Simulation summary

Compound  Symmetry  Functional  Formation energy E_f of the most favorable swap defect between two different elements [eV]
Ta2PdS6  C2/m, no. 12  r2SCAN+rVV10  3.03